Calculated properties

formula	symmetry	theory	remark	result
tetragonal Ni6SbTe2	I4mm	DFT (LDA)	-	volume of the conventional unit cell 260.2 Å³; number of atoms in the cell 18
hexagonal RuIr	P-6m2	DFT-PBEsol	-	volume of the conventional unit cell (2 atoms) 27.41 Å³
monoclinic Y6AsTe2Se3	C2/m	r2SCAN+rVV10	-	volume of the conventional unit cell 614.4 Å³; number of atoms in the cell 24; volume per atom 25.60 Å³
tetragonal W2S	P4/nmm	optB88-vdW	-	volume of the conventional unit cell 100.3 Å³; number of formula units Z 2; volume per atom 16.72 Å³
monoclinic Cr7Ga3	C2/m	DFT-r2SCAN	doubtful	volume of the conventional unit cell (20 atoms) 281.7 Å³
Er2HgS4	Fd-3m	r2SCAN+rVV10	-	volume of the conventional unit cell 1378 Å³; number of formula units Z 8; volume per atom 24.61 Å³
monoclinic ZrNb5C5	Cm	DFT-r2SCAN	-	volume of the conventional unit cell (22 atoms) 275.7 Å³; volume per atom 12.53 Å³
orthorhombic BaPd3Pb2	Pmmn	DFT-r2SCAN	-	volume of the conventional unit cell (12 atoms) 288.2 Å³; volume per atom 24.02 Å³
hexagonal NbTa2CN2	P-6m2	PET-OMat-S (machine-learned potential)	-	volume of the conventional unit cell (6 atoms) 67.16 Å³
MgZnO2	P-6m2	PET-OMat-S (machine-learned potential)	-	volume of the conventional unit cell (4 atoms) 46.44 Å³
Sr2Al3	Fdd2	DFT-r2SCAN	-	volume of the conventional unit cell 1119 Å³; number of atoms in the cell 40
LiV3I8	R-3m	r2SCAN+U+rVV10	-	volume of the conventional unit cell (hexagonal axes) 1157 Å³; number of atoms in the cell 36; volume per atom 32.14 Å³
tetragonal NbNO	I41md	DFT-PBE	-	volume of the conventional unit cell 159.6 Å³; number of formula units Z 4; volume per atom 13.30 Å³
AsTe3	P-3	r2SCAN+rVV10	-	volume of the conventional unit cell 1068 Å³; number of atoms in the cell 32
monoclinic ZrICl	C2/m	r2SCAN+rVV10	-	volume of the conventional unit cell 323.9 Å³; number of formula units Z 4
monoclinic ZrCrMn	Pm	DFT-r2SCAN	-	volume of the conventional unit cell 199.4 Å³; number of formula units Z 4